Simulation summary

Compound; Symmetry; Case; Functional; Remark; Result
Mg2PbGeAs4; I-4; -; r²SCAN0+SOC; -; calculated minimum direct energy gap 1.764 eV
CuMgVO4; Cmcm; N dopant on an O site, crystallographic site 8f, atomic coordinates (0, 0.24, 0.53); HSE06 hybrid DFT; further charges may be stable; "acceptor ionization energy (0/-1) 0.92 eV; Ec − ε(0/-1) 1.72 eV"
hexagonal Tb (0001)/cubic LaSe (100) interface; -; -; r²SCAN+rVV10; -; "work of separation W_sep 1.36 J m-2; shortest film–substrate distance 3.01 angstrom; work function of Tb minus that of LaSe 1.11 eV"
SrIrIn5; P4/mmm; (100) surface plane, outermost layer 3 In, subsurface SrIrIn2 and, on the other side, outermost layer SrIrIn2, subsurface 3 In; r2SCAN meta-GGA; -; "average surface energy 0.82 J m-2; average tensile surface stress (τ11 + τ22)/2 1.0 N/m"
C22H42; P-1; -; r²SCAN+rVV10 shifted to the HSE06 gap; -; "absorption threshold for vertical transitions at α = 1 μm⁻¹ 5.87 eV; calculated offset of the absorption onset above the band gap 0.12 eV; absorption threshold for vertical transitions at α = 10 μm⁻¹ 5.90 eV; direct contribution to the absorption coefficient at 589 nm 0.00 per μm; ideal solar cell efficiency η (thickness L = 0.5 μm, direct absorption) 0.0 %"
Ag2BeSnS4; I-4; Be-site vacancy, in the growth limit that most favours this defect; r²SCAN with HSE06 band edges; -; "E_form at the VBM (q = 0) 1.60 eV; E_form at the VBM (q = -2) 3.35 eV"
Nd3WO6(BO3); P6_3; -; r2SCAN meta-GGA; -; "Vzz(W) -26.9 ×10²¹ V/m²; W quadrupolar asymmetry parameter ηQ 0.00; Vzz(B) 2.71 ×10²¹ V/m²; B quadrupolar asymmetry parameter ηQ 0.00; B quadrupolar coupling constant CQ (absolute value) 2.66 MHz; highest pure quadrupole resonance frequency of boron 1.33 MHz"
C8H10N6O2; P2_1/c; -; r²SCAN+rVV10; -; mean atomic volume 9.0 Å³ per atom
YSc2Ga9; P4/mmm; -; r2SCAN meta-GGA; -; "CIELAB lightness L* 87; a* coordinate in CIELAB color space -2; b* coordinate in CIELAB colour space 0.00; CIELAB chroma C* 2"
HfMo2O8; P-3m1; electrons; r²SCAN with spin–orbit coupling; -; "thermoelectric power (TEP) at 600 K with doping of 1e+18 per cubic centimetre -662 uV/K; thermoelectric power (TEP) at 600 K with doping of 1e+19 per cubic centimetre -464 uV/K; thermoelectric power (TEP) at 600 K with doping of 1e+20 per cubic centimetre -273 uV/K; thermoelectric power (TEP) at 600 K with doping of 1e+21 per cubic centimetre -115 uV/K"
Ba2PtO3; Immm; (001) surface, ending in O over Ba; r2SCAN meta-GGA; -; outward displacement of the outermost O atoms relative to the slab centre -0.03 angstrom
KAuIn3; I4mm; -; r2SCAN meta-GGA; -; "In 5p electron count per atom (filled states) 2.1; centre of gravity of the occupied In 5p states with respect to the Fermi energy -2.75 eV"